r²SCAN+rVV10 predicts that Fm-3m BaS(100) on Fm-3m MnO(100) has a work of interfacial separation of 0.680 J m-2, a shortest interfacial contact distance of 2.75 Å and an interface dipole potential of -1.16 eV. r²SCAN+rVV10 gives CuGaSe2(110) covered by Rb2S(110) a work of interfacial separation of 0.763 J m-2, a shortest interfacial contact distance of 2.21 Å and an interface dipole potential of -2.21 eV. r²SCAN+rVV10 gives AgI(110) covered by α-W(110) (remark: this method failed a lab check: work of separation) a work of interfacial separation of 1.50 J m-2. r²SCAN+rVV10 gives I4/mmm Pt2Si(100) on Fm-3m RbI(100) (remark: this method failed a lab check: work of separation) a work of interfacial separation of 0.45 J m-2. r²SCAN+rVV10 gives BaSnO3(110) covered by LiF(100), fit 4 a work of interfacial separation of 0.547 J m-2, a shortest interfacial contact distance of 1.86 Å and an interface dipole potential of -1.17 eV. r²SCAN+rVV10 predicts that Fm-3m RbBr(100) on R-3c IrF3(10-14), fit 2 has a work of interfacial separation of 1.15 J m-2, a shortest interfacial contact distance of 2.45 Å and an interface dipole potential of -3.48 eV. r²SCAN+rVV10 predicts that R-3m Sr3P2O8(01-15) on Pnnm CaCl2(100) has a work of interfacial separation of 0.726 J m-2, a shortest interfacial contact distance of 2.23 Å and an interface dipole potential of -1.28 eV. r²SCAN+rVV10 gives AlGaAs2(100) [zincblende (110)] covered by Sn(100) (remark: this method failed a lab check: work of separation) a work of interfacial separation of 0.77 J m-2.